Within r2SCAN, YMg2P2 (P-3m1) is found to have a field gradient Vzz (Y) of -0.09 ×10²¹ V/m², a field gradient's asymmetry (Y) of 0.00, a field gradient Vzz (Mg) of 0.07 ×10²¹ V/m², a field gradient's asymmetry (Mg) of 0.00, a quadrupole coupling size (Mg) of 0.339 MHz and a highest NQR line (Mg) of 0.102 MHz.